Computed values

a-Zr0.5Te0.5O2 by r2SCAN+rVV10 (remark: a learned potential made the glass) => Cahill-Pohl minimum thermal conductivity at 300 K 0.75 W/(m K), Cahill-Pohl minimum thermal conductivity at high temperature 0.80 W/(m K), longitudinal speed of sound 4.06 km/s, transverse speed of sound 2.30 km/s
a-Zr0.5Hf0.25Y0.25O1.875 by r2SCAN+rVV10 (remark: a learned potential made the glass) => Cahill-Pohl minimum thermal conductivity at 300 K 0.99 W/(m K), Cahill-Pohl minimum thermal conductivity at high temperature 1.1 W/(m K), longitudinal speed of sound 5.48 km/s, transverse speed of sound 2.81 km/s
amorphous As50S50 by r2SCAN+rVV10 (remark: a learned potential made the glass; its conductivities tend to be high) => Cahill-Pohl minimum thermal conductivity at 300 K 0.32 W/(m K), Cahill-Pohl minimum thermal conductivity at high temperature 0.32 W/(m K), longitudinal speed of sound 2.50 km/s, transverse speed of sound 1.33 km/s
a-SiCaYOxNy (Si:Ca:Y = 72:17:11, O:N = 61:39) by r2SCAN+rVV10 (remark: a learned potential made the glass) => Cahill-Pohl minimum thermal conductivity at 300 K 1.2 W/(m K), Cahill-Pohl minimum thermal conductivity at high temperature 1.5 W/(m K), longitudinal speed of sound 6.94 km/s, transverse speed of sound 3.90 km/s
amorphous La70Ta30 oxide by r2SCAN+rVV10 (remark: a learned potential made the glass) => Cahill-Pohl minimum thermal conductivity at 300 K 0.72 W/(m K), Cahill-Pohl minimum thermal conductivity at high temperature 0.78 W/(m K), longitudinal speed of sound 4.30 km/s, transverse speed of sound 2.16 km/s
amorphous Sb38Ge25Te37 by r2SCAN+rVV10 (remark: a learned potential made the glass; its conductivities tend to be high) => Cahill-Pohl minimum thermal conductivity at 300 K 0.29 W/(m K), Cahill-Pohl minimum thermal conductivity at high temperature 0.29 W/(m K), longitudinal speed of sound 2.55 km/s, transverse speed of sound 1.39 km/s
a-Hf0.52Y0.48O1.76 by r2SCAN+rVV10 (remark: a learned potential made the glass) => Cahill-Pohl minimum thermal conductivity at 300 K 0.91 W/(m K), Cahill-Pohl minimum thermal conductivity at high temperature 1.0 W/(m K), longitudinal speed of sound 5.01 km/s, transverse speed of sound 2.59 km/s
a-AlSiOxNy (Al:Si = 62:38, O:N = 50:50) by r2SCAN+rVV10 (remark: a learned potential made the glass) => Cahill-Pohl minimum thermal conductivity at 300 K 1.5 W/(m K), Cahill-Pohl minimum thermal conductivity at high temperature 2.1 W/(m K), longitudinal speed of sound 8.76 km/s, transverse speed of sound 5.03 km/s
a-Sn0.64Ga0.27Zn0.09O1.775 by r2SCAN+rVV10 (remark: a learned potential made the glass) => Cahill-Pohl minimum thermal conductivity at 300 K 1.0 W/(m K), Cahill-Pohl minimum thermal conductivity at high temperature 1.1 W/(m K), longitudinal speed of sound 5.37 km/s, transverse speed of sound 2.81 km/s
amorphous Al55Si45 oxynitride with 6% N by r2SCAN+rVV10 (remark: a learned potential made the glass) => Cahill-Pohl minimum thermal conductivity at 300 K 1.2 W/(m K), Cahill-Pohl minimum thermal conductivity at high temperature 1.5 W/(m K), longitudinal speed of sound 6.94 km/s, transverse speed of sound 3.89 km/s
amorphous Ge46As17Te24Se13 by r2SCAN+rVV10 (remark: a learned potential made the glass; its conductivities tend to be high) => Cahill-Pohl minimum thermal conductivity at 300 K 0.36 W/(m K), Cahill-Pohl minimum thermal conductivity at high temperature 0.37 W/(m K), longitudinal speed of sound 2.89 km/s, transverse speed of sound 1.62 km/s
a-In0.68Mg0.18Al0.14O1.41 by r2SCAN+rVV10 (remark: a learned potential made the glass) => Cahill-Pohl minimum thermal conductivity at 300 K 0.97 W/(m K), Cahill-Pohl minimum thermal conductivity at high temperature 1.1 W/(m K), longitudinal speed of sound 5.33 km/s, transverse speed of sound 2.73 km/s
a-Si–C–N (17 at.% Si, 77 at.% C and 6 at.% N, mass density 2.705 g cm⁻³) by r2SCAN+rVV10 (remark: a learned potential made the glass; the alloy has partly unmixed) => Cahill-Pohl minimum thermal conductivity at 300 K 1.8 W/(m K), Cahill-Pohl minimum thermal conductivity at high temperature 3.2 W/(m K), longitudinal speed of sound 11.7 km/s, transverse speed of sound 6.86 km/s
a-Ge0.35As0.31Te0.34 by r2SCAN+rVV10 (remark: a learned potential made the glass; its conductivities tend to be high) => Cahill-Pohl minimum thermal conductivity at 300 K 0.33 W/(m K), Cahill-Pohl minimum thermal conductivity at high temperature 0.34 W/(m K), longitudinal speed of sound 2.73 km/s, transverse speed of sound 1.49 km/s
a-Sn0.46In0.24Ge0.22Al0.08O1.84 by r2SCAN+rVV10 (remark: a learned potential made the glass) => Cahill-Pohl minimum thermal conductivity at 300 K 0.95 W/(m K), Cahill-Pohl minimum thermal conductivity at high temperature 1.1 W/(m K), longitudinal speed of sound 5.14 km/s, transverse speed of sound 2.67 km/s
a-Zn0.35Si0.3W0.2Sn0.15O1.85 by r2SCAN+rVV10 (remark: a learned potential made the glass) => Cahill-Pohl minimum thermal conductivity at 300 K 0.77 W/(m K), Cahill-Pohl minimum thermal conductivity at high temperature 0.83 W/(m K), longitudinal speed of sound 4.10 km/s, transverse speed of sound 2.28 km/s